Crystal	Space group	Method	Remark	Formation enthalpy [eV atom⁻¹]
SrMn4Al2Ge4 (strontium manganese aluminum germanide)	I4/mmm	r2SCAN meta-GGA	-	-0.3
Cu2ZnSiSe2S2	C2	r2SCAN+rVV10	-	-0.6
Mg5ZrTa2N8	P-1	r2SCAN meta-GGA	-	-1.4
PtPdNi2Si2 (platinum palladium nickel silicide)	P3m1	AM05	doubtful: it relaxed to a cell whose proportions differ from the given one's by over 8%	-0.6
Hf2V4Ga3C3	C2/c	r2SCAN meta-GGA	-	-0.7
intermetallic NpNi4Hg	F-43m	r2SCAN meta-GGA	-	-0.2
Bi2CuPdO6 (bismuth copper palladium oxide)	P21/c	r2SCAN+U	-	-1.0
Ag4TeF10	I4/m	r2SCAN meta-GGA	-	-1.5